When an oxygen interstitial in cubic La$_2$O$_3$ (space group Ia$\bar{3}$) is calculated with DD-RSH-CAM, the transition level above valence band (+2/+1) is 1.18 eV, the transition level below conduction band (+2/+1) is 5.03 eV, the transition level above valence band (+1/0) is 1.41 eV, the transition level below conduction band (+1/0) is 4.80 eV, the transition level above valence band (0/-2) is 2.60 eV and the transition level below conduction band (0/-2) is 3.62 eV.

When orthorhombic MoNa$_3$O$_4$F (space group Pnma) is calculated with r2SCAN meta-GGA, the bulk over shear modulus is 1.75, the longitudinal sound speed is 4.69 km/s, the transverse sound speed is 2.67 km/s, the mean sound speed is 2.97 km/s, the Debye temperature is 360 K and the minimum lattice thermal conductivity is 0.93 W/(m K).

We ran r2SCAN meta-GGA on monoclinic OsGaSrO$_5$ (space group C2/c) and found that its formation energy is -2.03 eV per atom.

When a (210) slab of orthorhombic CoTaSi (space group Pnma) (non-spin-polarized) is calculated with r2SCAN meta-GGA, the surface energy is 2.76 J/m².

We ran HSE06 + spin-orbit coupling on 2H-WSe$_2$ (space group P6$_3$/mmc) and found that its undoped Seebeck coefficient (900 K) is -104 μV/K.

We ran HSE06 hybrid DFT on a (001) slab of monoclinic MoBaO$_4$ (space group C2/m) (outermost layer O (out of BaO$_3$), subsurface O, from the bulk band edges) and found that its surface electron affinity is 3.22 eV.

We ran r²SCAN+rVV10 on Fm-3m TiN(100) on R-3m RbTbS2(10-14) and found that its shortest distance across is 2.49 Å and its interface dipole is 0.282 eV.

We ran r2SCAN meta-GGA on Ta6FeRu5 (space group Immm) and found that its resistivity times mean free path along worst axis is 25.7 ×10⁻¹⁶ Ω m².